C11H9N5OS (P-1) by r²SCAN+rVV10 → shortest H–N distance 1.05 Å, shortest C–H distance 1.08 Å, shortest C–N distance 1.29 Å, closest N–N contact distance 1.31 Å, shortest C–O distance 1.36 Å, closest C–C contact distance 1.38 Å
Ni5AuSe8 (F-43m, cubic) by DFT (r2SCAN) → shortest Ni–Se distance 2.35 Å, shortest Au–Se distance 2.48 Å
arsenic telluride (001) [C2/m]/gadolinium vanadate (100) [I4_1/amd] interface by r²SCAN+rVV10 → work of separation (WoS) 0.30 J m-2, shortest interatomic distance across the interface 2.84 Å, interface dipole -0.18 eV
Sr5Au2Bi (I4/mcm) by DFT (r2SCAN) → total ms (with SOC) 0.37 μB per formula unit
Y2NiIrZn (Imm2) by DFT (r2SCAN) → ε″ (interband, 3 eV) 13, ε″ (interband, 5 eV) 6.8
CaNi6Ga6 (Immm, orthorhombic) by DFT (r2SCAN) → CIE 1976 lightness 80, CIE 1976 a* coordinate 5, colour coordinate b* 10, C* (CIELAB color) 11
CsKPo (P4/nmm) by r²SCAN+rVV10 → formation enthalpy -1.11 eV per atom
RbKZn2Cl6 (C2/c, monoclinic) by r²SCAN+rVV10 → energy above the hull (EAH) 46 meV atom⁻¹, energy of cohesion 3.07 eV per atom, ρ 2.45 g/cm3
PmRhTeO6 (P-31c, trigonal) by DFT (r2SCAN) → electron density-of-states effective mass 11 m_e, effective density of states for electrons at T = 300 K 8.8e+20 cm⁻³, energy separation to the next conduction band 0.00 eV, effective mass of holes 7.4 m_e, DOS effective mass m*_DOS (holes) 16 m_e, effective density of states in the valence band at 300 K 1.6e+21 cm⁻³
Cu4ZrO4 (P1, triclinic) by DFT (r2SCAN) → net magnetization 0.00 μB per atom
P4N4F8 (P21/c) by r²SCAN+rVV10 → formation enthalpy -1.96 eV per atom
NiAs2O6 (P-31m, trigonal), at T = 300 K by r²SCAN+U → a-axis lattice thermal conductivity of a single 100 nm grain 15 W/(m K), b-axis κph within one 100 nm crystallite 15 W/(m K), lattice thermal conductivity along the c axis within a single 100 nm grain 7.9 W/(m K)
calcium ferrite-type SrIn2O4, oxygen interstitial by r²SCAN with HSE06 band edges (remark: further charges may be stable) → E_ZPL (electron capture, initial charge +1) 2.56 eV, Franck–Condon shift for electron capture at charge +1 0.86 eV, average vibrational quantum for electron capture by a centre of charge +1 60 meV, lower bound on the Huang–Rhys factor S for electron capture in charge state +1 14.4, classical barrier for electron capture by multiphonon emission at a center of charge +1 0.84 eV, emission peak energy for radiative electron capture in charge state +1 1.70 eV
Co2Ni3 (I4/mmm), (105) surface by DFT (r2SCAN) → surface energy γ 2.26 J m-2
CaMgZn (Cmcm, orthorhombic) by DFT (r2SCAN) → ε″ (interband, 0.5 eV) 60, ε″ (interband, 0.75 eV) 39, ε″ (interband, 1 eV) 33, ε″ (interband, 1.25 eV) 27, ε″ (interband, 1.5 eV) 20, ε″ (interband, 2 eV) 11
Ca3Ga2Si3O12 (Ia-3d) by DFT (r2SCAN) → average vibrational frequency of the calcium atoms 245 cm^-1, average vibrational frequency of the gallium atoms 232 cm^-1, average vibrational frequency of the silicon atoms 579 cm^-1, average vibrational frequency of the oxygen atoms 502 cm^-1